Simulation summary

Task: estimate the DFT (r2SCAN) result for Er₃GaS₆ (space group Cmc2₁).
Answer: elastic constant C44 26.8 GPa, elastic constant C55 29.2 GPa and elastic constant C66 25.9 GPa

Task: estimate the r2SCAN+rVV10 result for CaGeSe₂ (space group P2₁/m).
Answer: energy above hull (E_hull) 66 meV/atom, E_coh 4.14 eV/atom and density ρ 4.56 g cm⁻³

Q: What does DD-RSH-CAM give for the V_N defect in Hf₃O₃N₂ (space group Cm) (Wyckoff position 2a (0.16, 0, 0.51)) (remark: further charges may be stable)?
A: The double acceptor level (2−/−) above Ev is 4.81 eV, the double acceptor level (2−/−) below Ec is 0.42 eV, the triple acceptor level (3−/2−) above Ev is 5.22 eV and the triple acceptor level (3−/2−) below Ec is 0.01 eV.

Q: What does PBE0 give for KYbSiS₄ (space group P2₁) (remark: in its own antiferromagnetic order)?
A: The magnetic moment is 0.0 μB/atom.

Q: What does hybrid DFT (HSE06) give for In₇Bi₂ (space group P3̄1m)?
A: The theoretical band gap is 0.0 eV.

Q: What does r2SCAN+U give for Ca₂FeMoO₆ (space group P2₁/c)?
A: The Mo quadrupolar asymmetry parameter ηQ is 0.59.

Task: estimate the DFT (r2SCAN) result for SrLa2O4 (space group Cmcm).
Answer: shear modulus 26.0 GPa, modulus of elasticity in tension 71.7 GPa, Poisson's ratio 0.38, density ρ 5.86 g cm⁻³, bulk modulus (K) 99.2 GPa and A^U 10

Q: What does r2SCAN+rVV10 give for C₁₃H₁₅CuN₃O₆S (space group P1̄)?
A: The nearest-neighbour H–O distance is 0.97 Å, the nearest-neighbour N–H distance is 1.02 Å, the nearest-neighbour H–C distance is 1.08 Å, the nearest-neighbour C–O distance is 1.24 Å, the nearest-neighbour N–C distance is 1.33 Å and the nearest-neighbour O–S distance is 1.46 Å.

Q: What does r2SCAN shifted to the HSE06 gap+SOC give for half-Heusler YNiBi (space group F4̄3m)?
A: The direct-transition absorption coefficient α(589 nm) is 45 per μm and the theoretical maximum power conversion efficiency of a 0.5 μm thick solar cell from direct absorption is 1.0 %.

Task: estimate the r2SCAN with HSE06 band edges result for the Mg_Na defect in NaBa₃TaO₆ (space group R3̄c) (in the growth environment that most promotes this defect) (remark: further charges may be stable).
Answer: ΔHf (EF = E_VBM + Eg/2) -0.68 eV

Task: estimate the DFT (r2SCAN) result for the (0001) surface of Ni5CuSi3 (space group P63/mcm) (no spin) (remark: perhaps lowered by a distortion).
Answer: E_surf 1.7 J/m2

Q: What does DFT (r2SCAN) give for TiVCAs (space group P6̄m2)?
A: The average Bader volume per Ti atom is 8.8 Å^3, the average Bader volume per V atom is 8.9 Å^3, the average Bader volume per C atom is 12.4 Å^3 and the average Bader volume per As atom is 19.8 Å^3.

Q: What does r2SCAN and PBEsol+U give for Np(P2S6)2 (space group I41/a)?
A: The static dielectric constant is 9.

Q: What does r2SCAN+SOC give for CsSbTeO₆ (space group Imma)?
A: The spin-splitting energy ΔE (VB) is 0.00 meV, the valence-band spin-splitting coefficient α is 0.00 eV Å, the CB spin splitting is 0.00 meV and the conduction-band spin-splitting coefficient α is 0.00 eV Å.

Task: estimate the DFT (r2SCAN) result for Hf₃MoMn₈ (space group P1) (remark: metallic, and in good metals electrons carry most of the heat).
Answer: ratio of bulk modulus to shear modulus 1.00, speed of sound (longitudinal) 4.67 km/s, transverse acoustic velocity 3.06 km/s, average speed of sound 3.35 km/s, θ_Debye 403 K and minimum phonon thermal conductivity 0.98 W/m·K

Task: estimate the DFT (r2SCAN) result for Ca₃Lu₄O₉ (space group R3) (at T = 600 K).
Answer: cubic anharmonic force as a percentage of the harmonic force at classical thermal displacements 22, percentage contribution of four-phonon processes to the scattering of heat-carrying phonons 19 and Wigner coherence term as a percentage of total κL 34

Q: What does r2SCAN+rVV10 give for amorphous Si52Al35Y13 oxynitride with 15% N (remark: a learned potential made the glass; this method failed its lab check; its conductivities tend to be low)?
A: The AF thermal conductivity at 600 K is 1.22 W/m·K.

Q: What does r2SCAN+rVV10 with HSE06 band edges give for a tetragonal RbAgO(100)/tetragonal AlInP₂(100) [zincblende (110)] heterostructure?
A: The band offset VBM(RbAgO) − VBM(AlInP₂) is -0.67 eV and the band offset CBM(RbAgO) − CBM(AlInP₂) is 0.02 eV.

Q: What does GFN1-xTB (tight binding) give for In₃Ga₄P₆As (space group R3m) ((0001) plane strained biaxially by +3%)?
A: The elastic strain energy is 16.84 meV/atom and the mean in-plane stress σ∥ (positive = tensile) is 3.624 GPa.

Q: What does DFT (r2SCAN) give for TaNbCo₆ (space group Fm3̄m) (+3% (110) biaxial strain, out-of-plane dimension fixed)?
A: The average nearest-neighbor distance is 2.546 Å, the d_min(Nb–first shell) is 2.546 Å and the first-shell Nb bond distance (max.) is 2.623 Å.

Task: estimate the r2SCAN+rVV10 result for amorphous Si62H24N7O7 at 2.322 g/cm³ (remark: a learned potential made the glass; this method failed its lab check; its conductivities tend to be low).
Answer: AF thermal conductivity at 300 K 0.625 W/m·K and Dth at 300 K 0.336 mm²/s

Q: What does r2SCAN shifted to the HSE06 gap give for Ac₂(CN₂)NCl (space group Cmmm)?
A: The refractive index extrapolated to infinite wavelength is 2.10, the ε∞ is 4.43, the index of refraction at 589 nm is 2.18, the long-wavelength birefringence is 0.091, the Δn(589 nm) is 0.086 and the constringence is 21.

Task: estimate the r2SCAN+U result for Ba₃CuPtO₆ (space group C2/c).
Answer: mean-field ordering temperature 13 K, TCW -13 K, total magnon bandwidth W_mag 6.5 meV and spin-wave velocity along the fastest direction 5.7 km/s

Task: estimate the DFT (r2SCAN) result for OsTcTe₄ (space group P2₁/c).
Answer: shear modulus 81 GPa and modulus of elasticity in tension 198 GPa

Q: What does DFT (r2SCAN) give for RhSe (space group R3m)?
A: The elastic constant C11 is 229 GPa, the elastic constant C12 is 93.5 GPa, the elastic constant C13 is 91.1 GPa, the elastic constant C33 is 160 GPa, the elastic constant C44 is 43.1 GPa and the elastic constant C14 is -3.4 GPa.

Task: estimate the DFT (r2SCAN) result for ScCu deposited on aluminum nitride (0001).
Answer: interfacial energy γ 1.18 J/m2

Task: estimate the DFT-PBEsol result for chalcopyrite zinc tin arsenide.
Answer: formation energy -0.1 eV/atom
Measurements on ZnSnAs2 (I-42d) find a formation enthalpy of -58.6 kJ/mol.

Task: estimate the r2SCAN+rVV10 result for Ag₃PTe₄ (space group Pmn2₁).
Answer: electron effective mass for density of states calculations 0.10 m0, effective density of states in the conduction band at 300 K 8.1e+17 per cm³, energy difference between the first and second conduction bands 0.33 eV, effective mass of a hole (m*h) 0.30 m0, valence-band density-of-states effective mass 0.50 m0 and hole effective density of states (Nv) at 300 K 8.8e+18 per cm³

Task: estimate the hybrid DFT (HSE06) result for LaInO (space group Cmcm).
Answer: theoretical band gap 0.0 eV

Q: What does DFT (r2SCAN) give for Sc3Hf4Co6 (space group P4/m)?
A: The density ρ is 9.41 g cm⁻³, the energy above the lowest-energy combination of other phases is 58 meV/atom, the E_coh is 5.38 eV/atom and the electronic DOS g(EF) is 0.41 per eV per atom.

Task: estimate the r2SCAN+SOC result for SrMgBiF (space group P4/nmm) (remark: The undoped crystal's own electrons and holes change the coefficient by 10 μV/K or more up to 10¹⁸ per cm³ at 900 K, and the second set's often at heavier doping and lower temperature too. Those values hang on the gap, and on giving electrons and holes the same relaxation time. r2SCAN usually makes a gap too narrow. HSE06 gives these bands a gap of 0.78 eV).
Answer: S (undoped, τ ∝ 1/DOS, 600 K) -381 uV/K and S (undoped, τ ∝ 1/DOS, 900 K) -214 uV/K

Task: estimate the r2SCAN+U+rVV10 result for TlCoCrCl₆ (space group C2).
Answer: electron effective mass for density of states calculations 2.8 m0, effective density of states in the conduction band at 300 K 1.2e+20 per cm³, spacing of the two lowest conduction bands in the spin channel of the CBM 0.09 eV, energy of the opposite-spin conduction band minimum above the CBM 1.28 eV, effective mass of a hole (m*h) 0.98 m0 and valence-band density-of-states effective mass 1.0 m0